Calculated properties

Compound; Symmetry; Theory; Result
wurtzite SiGe; P63mc, no. 186; DFT-PBE; volume of the conventional unit cell (4 atoms) 88.36 Å³
K2Ba5Mg4Mn8As12; I4/mmm, no. 139; r2SCAN+rVV10; conventional cell volume (Z = 2) 1484 Å³
MgSnSe; P4/nmm; r2SCAN+rVV10; "unit cell volume 1091 Å³; number of formula units Z 16"
Al2PSb; R3m, no. 160; PET-OMat-S (machine-learned potential); "cell volume (hexagonal axes) 303.3 Å³; number of atoms in the cell 12; volume per atom 25.28 Å³"
zinc monosulfide; P3m1, no. 156; r2SCAN+D3(BJ)-ATM; "unit cell volume 851.5 Å³; number of atoms in the cell 44; volume per atom 19.35 Å³"
MgLu; P-6m2, no. 187; DFT-PBEsol; "volume of the unit cell 51.32 Å³; number of atoms in the cell 2"
Cs2Li3MgAs2; P3m1, no. 156; DFT (r2SCAN); conventional cell volume (Z = 1) 259.9 Å³
Sn4SiGe5; Imm2; DFT (LDA); "unit cell volume 532.8 Å³; number of formula units Z 2"
ZnIn2SnO6; R3; DFT (r2SCAN); unit-cell volume (hexagonal axes, Z = 3) 361.5 Å³
CaYSe2F; P4/nmm, no. 129; DFT (r2SCAN); "volume of the conventional unit cell 227.8 Å³; number of formula units Z 2"
BaAlSn; P-6m2, no. 187; r2SCAN+rVV10; "unit cell volume (Z = 1) 96.21 Å³; volume per atom 32.07 Å³"
TiSnO3; R3m, no. 160; DFT (r2SCAN); unit cell volume (hexagonal axes, Z = 3) 189.6 Å³
NaVN2; C2/c, no. 15; r2SCAN+rVV10; "unit cell volume 292.6 Å³; number of formula units Z 4"
indium selenobromide; P3m1, no. 156; PET-OMat-S+D3(BJ) (machine-learned potential); "volume of the unit cell 84.14 Å³; number of formula units Z 1"
Sr4Pt2Al3; C2/m, no. 12; DFT (r2SCAN); unit cell volume (Z = 2) 501.5 Å³
Mo2C; R-3m; r2SCAN+SOC; "unit cell volume (hexagonal axes) 111.3 Å³; number of atoms in the cell 9"
Rh4Cu; I4/m, no. 87; DFT (r2SCAN); unit cell volume (10 atoms) 133.5 Å³
spinel Y2MgS4; Fd-3m, no. 227; HSEsol; "cell volume V 1348 Å³; number of atoms in the cell 56"
PaHI6; C2/m; r2SCAN+rVV10; "cell volume V 639.4 Å³; number of atoms in the cell 16"
Cd2TeS; P-4m2; DFT (r2SCAN); "conventional cell volume 119.9 Å³; number of formula units Z 1"
molybdenum monocarbide; Immm, no. 71; DFT-PBEsol; "unit cell volume 246.0 Å³; number of formula units Z 12; volume per atom 10.25 Å³"
HfSiO4; I41/amd; DFT (LDA); volume of the conventional unit cell (24 atoms) 253.5 Å³
Sr2MoO5; C2, no. 5; CHGNet 0.3.0 (machine-learned potential); cell volume V (16 atoms) 287.8 Å³
Ga4PAs2Sb; Pmm2; DFT-PBEsol; "unit cell volume 186.7 Å³; number of formula units Z 1"
Ni3Sb; P63/mmc, no. 194; hybrid DFT (HSE06); "unit cell volume 99.67 Å³; number of atoms in the cell 8; volume per atom 12.46 Å³"
Ru4CoNiAl6; Cmmm, no. 65; SevenNet-0 (machine-learned potential); "unit cell volume (24 atoms) 314.7 Å³; volume per atom 13.11 Å³"
Ti2SbS; R3m, no. 160; r2SCAN+rVV10; "cell volume (hexagonal axes) 212.0 Å³; number of formula units Z 3; volume per atom 17.67 Å³"
Ba3ScO; Pm-3m, no. 221; DFT-PBEsol; conventional cell volume (5 atoms) 163.3 Å³
Al4TeSSe2; P3m1; LDA+SOC; "unit-cell volume 196.2 Å³; number of atoms in the cell 8"
Zn2Te3O8; C2/c; r2SCAN0; "unit cell volume 758.7 Å³; number of formula units Z 4"
K2In2Sb3; P21/c; r2SCAN+rVV10; "conventional cell volume (56 atoms) 1942 Å³; volume per atom 34.67 Å³"
Ge2PtSe5S; Cm, no. 8; r2SCAN+rVV10; cell volume V (18 atoms) 400.2 Å³